Calculations on a Li atom occupying a Hg lattice site in wurtzite-stannite Cu2HgSiS4 (optimal growth conditions for forming the defect) with r2SCAN with HSE06 band edges yield a formation energy with Fermi level at valence band top (charge 0) of 0.76 eV and a formation energy with Fermi level at valence band top (charge -1) of 0.82 eV.
Calculations on O vacancy in PbSb2O6-type CaSb2O6 (space group P-31m) (in the growth that favours it most) with r2SCAN with HSE06 band edges yield a formation energy with Fermi level at valence band top (charge +2) of -2.96 eV, a formation energy with Fermi level at valence band top (charge +1) of -0.63 eV, a formation energy with Fermi level at valence band top (charge 0) of 1.88 eV, a formation energy with Fermi level at valence band top (charge -1) of 6.36 eV and a formation energy with Fermi level at valence band top (charge -2) of 11.30 eV.